Computed values

Calculations on Na2SeS [P63mc] with LDA yield an average volume per atom of 22 Å³/atom.

Calculations on HfSnPt2S8 [P2/m] (with the lattice vectors of TiSnPt2S8) with r²SCAN+rVV10 yield a bulk modulus B of 54 GPa.

Calculations on the (001) facet of Ag2ZnSnTe3S [Cm] with r2SCAN yield an adsorption energy of the undissociated CH4 molecule with the r²SCAN meta-GGA of -0.07 eV.

With PBEsol, we obtain for FeNi4 [I4/m] a majority-spin plasma energy of 5.0 eV, a Fermi-level DOS of majority-spin electrons of 0.17 per eV per atom, an electron-phonon coupling strength in the majority-spin channel of 0.06, a transport e-ph coupling strength of majority-spin electrons of 0.058, a spin-resolved plasma frequency (minority channel) of 2.6 eV and a minority-spin DOS at E_F of 1.60 per eV per atom.

With r²SCAN+U, we obtain for Cs2KU2Si4O14 [P2/m] a DOS effective mass m_d* of the conduction band of 17 m_0, a N_c at room temperature of 1.8e+21 per cm³, an energy offset of the next same-spin conduction band of 0.02 eV, an absolute energy difference between the majority- and minority-spin conduction band edges of 0.19 eV, a m_h* (DOS) of 16 m_0 and an effective density of states at the valence band edge at room temperature of 1.7e+21 per cm³.

With HSE06, we obtain for MnPd2F8 [C2/c] a theoretical direct gap E_g^dir of 2.24 eV.

Calculations on Sr3Sb2O [Cmcm] with r²SCAN+rVV10 yield a Sr 4d contribution to N(E_F) in states per eV per Sr atom of 0.051, a Sb 5s contribution to N(E_F) in states per eV per Sb atom of 0.016, a Sb 5p contribution to N(E_F) in states per eV per Sb atom of 0.35 and an O 2p contribution to N(E_F) in states per eV per O atom of 0.006.

Calculations on amorphous Zr62N38 with r2SCAN (remark: a learned potential made the glass; some cells are partly ordered) yield a mass density (ρ) of 6.46 g/cm³.

With r²SCAN+U, we obtain for Cu3Co3O8 [C2/m] a largest local moment of 0.94 μB and a saturation magnetization of 0.00 T.

Calculations on Hf3Ni2Zn [P4/mmm] with r2SCAN yield a Hf 5d orbital occupancy per atom of 3.3, an occupied Hf 5d band centre relative to E_F of -2.50 eV, a Ni 3d orbital occupancy per atom of 8.8, an occupied Ni 3d band centre relative to E_F of -2.40 eV, a Zn 3d orbital occupancy per atom of 9.9 and an occupied Zn 3d band centre relative to E_F of -7.46 eV.

Calculations on YFe3Si2 [P63/mmc] with r2SCAN yield a density of states at the Fermi energy of 0.45 per eV per atom.

Calculations on amorphous Hf0.8La0.2O1.9 on Si with r²SCAN with hybrid band edges (remark: a learned potential made the glass; this method failed its lab check) yield a CBM of Hf0.8La0.2O1.9 relative to Si of 1.648 eV and a VBM of Si relative to Hf0.8La0.2O1.9 of 3.462 eV.

Calculations on PdHf3S6 [R-3] with r2SCAN yield a V_zz at the S nucleus of 3.44 ×10²¹ V/m², an EFG asymmetry parameter η at the S site of 0.24, a S quadrupolar coupling constant C_Q (absolute value) of 5.78 MHz and a max. NQR freq. (S) of 2.92 MHz.

Calculations on YCu4Co3O12 [Im-3] with r²SCAN+U yield a Pugh ratio (K/G) of 2.33, a longitudinal speed of sound of 7.29 km s⁻¹, a S-wave velocity V_S of 3.81 km s⁻¹, an average sound velocity of 4.26 km s⁻¹, a Debye temperature of 598 K and a κ_L,min of 1.8 W/mK.

Calculations on amorphous Si84Ti16 oxide with r²SCAN+rVV10 (remark: a learned potential made the glass) yield a mass density (ρ) of 2.38 g/cm³.

Calculations on PbCd2UO6 [R-3] with r2SCAN yield a U 6d orbital occupancy per atom of 1.8, a U 6d-band center vs. VBM (occupied states) of -3.71 eV, a U 5f orbital occupancy per atom of 2.5, a U 5f-band center vs. VBM (occupied states) of -2.20 eV, an O 2p orbital occupancy per atom of 4.8 and an O 2p-band center vs. VBM (occupied states) of -2.47 eV.

Calculations on K2S2O6 (potassium dithionate) [P321] with r2SCAN yield a bulk modulus B of 15 GPa.

Calculations on In0.1875Al0.125Ga0.6875As0.625P0.375/In0.4375Ga0.5625As on GaAs(001) with HSE06 + SOC yield a CBM of In0.4375Ga0.5625As relative to In0.1875Al0.125Ga0.6875As0.625P0.375 of -0.489 eV, a VBM of In0.1875Al0.125Ga0.6875As0.625P0.375 relative to In0.4375Ga0.5625As of -0.371 eV, a theoretical bandgap of In0.1875Al0.125Ga0.6875As0.625P0.375 of 1.64 eV and a theoretical bandgap of In0.4375Ga0.5625As of 0.784 eV.

With r²SCAN+rVV10, we obtain for a TiB2 (10-12)/AgGaTe2 (110) junction (remark: this method failed a lab check: work of separation) an interfacial work of separation of 2.15 J/m^2.

Calculations on BiIn2AlSe6 [C2/c] with r²SCAN+rVV10 shifted to the HSE06 gap yield a real part of the refractive index at 589 nm with the electric field 36° off the a axis of 3.10, an index of refraction for b-polarized light (589 nm) of 3.27 and a refractive index at 589 nm at 14° to the c axis of 3.45.

Calculations on Rb2TcI4Cl2 [C2/m] with r²SCAN+rVV10 yield a magnetic moment of 0.0 μ_B/atom.

With r²SCANh, we obtain for Rb4BiGa(IO3)10 [C2] an average volume per atom of 17 Å³/atom.

With SevenNet-0 (machine-learned potential), we obtain for Pd3Pt5In4 [P-1] a formation energy from the elements of -0.5 eV/atom.

Calculations on LiFeGe2O6 [C2/c] (at 600 kelvin) with r²SCAN+U yield a phonon thermal conductivity in the a direction inside one 100 nm grain of 2.0 W/mK, a κ_L ∥ b (within one 100 nm grain) of 2.1 W/mK and a lattice thermal conductivity κ_L of an individual 100 nm crystallite along the c axis of 3.3 W/mK.